{"compound": "LiI", "space_group": "Fm3̄m", "method": "hybrid DFT (HSE06)", "calculated band gap [eV]": 5.30, "experiment": "band gap = 6.1 eV (NaCl structure)"}
{"compound": "KPt2Te2", "space_group": "P63/mmc", "method": "DFT (r2SCAN)", "calculated band gap [eV]": 0.00}
{"compound": "AlBP₂", "space_group": "P4̄m2", "system": "constrained to the GaBP₂ lattice", "method": "DFT (r2SCAN)", "calculated band gap [eV]": 1.00}
{"compound": "C", "space_group": "Fd3̄m", "method": "DFT (r2SCAN)", "calculated band gap [eV]": 4.34, "experiment": "band gap = 5.47 eV (diamond, undoped)"}
{"compound": "Na₄HgP₂", "space_group": "R3̄m", "method": "r2SCAN+rVV10", "calculated band gap [eV]": 1.17}
{"compound": "LiPGeO₄", "space_group": "I4̄", "system": "constrained to the LiBGeO₄ lattice", "method": "HSE06@PBE", "calculated band gap [eV]": 3.47}
{"compound": "KCaBi", "space_group": "Pnma", "method": "hybrid DFT (HSE06)", "calculated band gap [eV]": 1.42}
{"compound": "Na₆Li₂Hg", "space_group": "I4/mmm", "method": "DFT (r2SCAN)", "calculated band gap [eV]": 0.00}
{"compound": "CeGeO4", "space_group": "I41/a", "method": "hybrid DFT (HSE06)", "calculated band gap [eV]": 3.30}
{"compound": "ScZrBi", "space_group": "I4/mmm", "method": "DFT (r2SCAN)", "calculated band gap [eV]": 0.00}
{"compound": "RhAl₃ (112̄0)", "space_group": "P6̄m2", "system": "4.4 Å thick", "method": "DFT (PBEsol)", "calculated band gap [eV]": 0.00}
{"compound": "InAl₂NAs₂", "space_group": "I4̄m2", "system": "under biaxial strain of +1% in the (001) plane", "method": "hybrid DFT (HSE06)", "calculated band gap [eV]": 0.48}
{"compound": "InAl₂P₂As", "space_group": "I4̄m2", "system": "constrained to the GaAl₂P₂As lattice", "method": "hybrid DFT (HSE06)", "calculated band gap [eV]": 2.11}
{"compound": "BeTiO₃", "space_group": "Amm2", "method": "DD-r2SCANH", "calculated band gap [eV]": 5.62}
{"compound": "Cs2AuBi", "space_group": "Cmcm", "method": "hybrid DFT (HSE06)", "calculated band gap [eV]": 1.51}
{"compound": "BaH₂SiP₄O₁₄", "space_group": "P1̄", "method": "hybrid DFT (HSE06)", "calculated band gap [eV]": 7.86}